DFT results

## MnSbS2Cl (Pnma)
r2SCAN+rVV10 results
electron mass (along b): 0.23 m_e
electron mass (along a): 1.6 m_e
electron mass (along c): 2.5 m_e

## amorphous Ge8Te42S50 (at.%)
r2SCAN+rVV10 results
remark: a learned potential made the glass
harmonic heat capacity (100 K): 0.217 J/(g K)
harmonic heat capacity (150 K): 0.259 J/(g K)
harmonic heat capacity (200 K): 0.283 J/(g K)
harmonic heat capacity (250 K): 0.298 J/(g K)
harmonic heat capacity (300 K): 0.306 J/(g K)
harmonic heat capacity (400 K): 0.316 J/(g K)

## TaPd6Cu3 (P21/m)
r²SCAN results
field gradient Vzz (Ta): 3.32 ×10²¹ V/m²
field gradient's asymmetry (Ta): 0.47
quadrupole coupling size (Ta): 255 MHz
highest NQR line (Ta): 53.3 MHz

## MnPdNi6 (P-6m2)
PET-OMat-S (machine-learned potential) results
shear modulus (Hill average): 69.36 GPa
Young's modulus (Hill average): 184.7 GPa
elastic constant C11: 290.9 GPa
elastic constant C12: 144.7 GPa
elastic constant C13: 113.3 GPa
elastic constant C33: 319.4 GPa

## CrCo3As4 (Pm)
r²SCAN results
elastic constant (C46): -2.3 GPa

## C6H12O (Pc), B on C's site
r2SCAN+rVV10, against HSE06's band edges results
defect's deepest level, from the nearer band edge: 3.52 eV
defect's donor level, below the conduction-band bottom: 3.63 eV
defect's acceptor level, above the valence-band top: 3.52 eV
defect's classical barrier to capture: 0.90 eV
peak energy of the acceptor's emission: 2.32 eV

## YGa6 (P4/nbm)
r²SCAN results
highest vibration at Γ, without the longitudinal shift: 263 cm⁻¹
lowest optical vibration: -20 cm⁻¹

## MgTi2O4 (P21)
r2SCAN+U results
volume: 11.0 Å³ per atom

## Y2Pd3CuGa4 (P-4m2)
r²SCAN results
field gradient Vzz (Y): 3.99 ×10²¹ V/m²
field gradient's asymmetry (Y): 0.08
field gradient Vzz (Cu): 0.92 ×10²¹ V/m²
field gradient's asymmetry (Cu): 0.00
quadrupole coupling size (Cu): 4.89 MHz
highest NQR line (Cu): 2.44 MHz

## monolayer SnSe on As(0001)
r2SCAN+rVV10 results
unrelaxed work of separation: 0.364 J/m²
spacing: 3.123 Å
work function of the contact: 4.533 eV
change of vacuum level on adding the sheet: -0.106 eV

## Ba3NiOs2O9 (P-3m1)
r2SCAN+U results
magnetic moment: 0.00 μB per atom

## RbCu3S2 (C2/m), mobile holes (h⁺)
r2SCAN with spin–orbit coupling results
remark: The undoped crystal's own electrons and holes change the coefficient by 10 μV/K or more up to 10¹⁹ per cm³ at 900 K, and the second set's often at heavier doping and lower temperature too. Those values hang on the gap, and on giving electrons and holes the same relaxation time. r2SCAN usually makes a gap too narrow. HSE06 gives these bands a gap of 1.54 eV
Seebeck coefficient at 900 K (doping 1e+18 per cm³): 80 μV/K
Seebeck coefficient at 900 K (doping 1e+19 per cm³): 500 μV/K
Seebeck coefficient at 900 K (doping 1e+20 per cm³): 326 μV/K
Seebeck coefficient at 900 K (doping 1e+21 per cm³): 137 μV/K

## Y2In3Sn3 (Pmmm)
r²SCAN results
calculated band gap with spin-orbit coupling: 0.00 eV

## Mo2Zn (P-3m1)
r²SCAN results
volume: 15.1 Å³ per atom

## GaN–a-Ge0.8Mg0.2O1.8 interface
r2SCAN with hybrid band edges results
remark: a learned potential made the glass
hole barrier: 1.786 eV

## ScCo2Sn (Fm-3m), +3% biaxial strain in the (001) plane, other dimensions held
r²SCAN results
remark: without LO-TO splitting
highest zone-center phonon: 253 cm⁻¹

## MgPbSeS (P1)
HISS results
lowest optical phonon at the zone centre (negative if imaginary): 13.16 cm⁻¹

## Sc2PtAuGa4 (Amm2)
r²SCAN results
interband ε2 (0.5 eV): 30
interband ε2 (0.75 eV): 29
interband ε2 (1 eV): 28
interband ε2 (1.25 eV): 30
interband ε2 (1.5 eV): 28
interband ε2 (2 eV): 25

## Tl8SnO6 (R-3)
r2SCAN+rVV10 results
electrons per atom (filled shells, Tl 6s): 1.6
band centre from the valence band top (filled shells, Tl 6s): -4.06 eV
electrons per atom (filled shells, Tl 6p): 0.9
band centre from the valence band top (filled shells, Tl 6p): -3.19 eV
electrons per atom (filled shells, Sn 5s): 0.7
band centre from the valence band top (filled shells, Sn 5s): -6.25 eV

## perovskite CaNbO3
r²SCAN results
electron phonon coupling lambda: 0.35
three lowest branches share of lambda: 6 %
superconducting temperature: 0.16 K
superconducting temperature anisotropic: 0.19 K
superconducting temperature by McMillan's formula: 0.19 K
superconducting temperature by Allen and Dynes formula: 0.19 K

## ZnInAsTe (R3m), temperature: 300
Boltzmann equation in r2SCAN+rVV10 results
mean lattice thermal conductivity in r2SCAN with dispersion forces at 300 K: 12.4 W/(m K)
lattice thermal conductivity in its worst direction at 300 K by the Boltzmann equation in r2SCAN: 10.93 W/(m K)
ratio of the best direction's lattice thermal conductivity to the worst's at 300 K by the Boltzmann equation in r2SCAN: 1.20
mean width of the phonons, as a share of their frequency, at 300 K by the Boltzmann equation in r2SCAN: 1.56 %
share of the lattice thermal conductivity that is tunnelling between modes at 300 K by the Boltzmann equation in r2SCAN: 0.56 %

## PrOs2B2 (Fddd)
r²SCAN results
states at Fermi level with spin-orbit coupling: 0.37 per eV per atom

## junction between InAs1−xPx (x = 0.75) and InxGa1−xP (x = 0.8125), coherently strained to (110)-oriented InP
HSE06 with spin–orbit coupling results
electron barrier from the first layer into the second: 0.055 eV
hole barrier from the first layer into the second: 0.141 eV
calculated first layer's gap: 1.114 eV
calculated second layer's gap: 1.310 eV

## LiMnO(AsO4) (P-1)
r2SCAN+U results
distance to the next valence band of its spin: 0.00 eV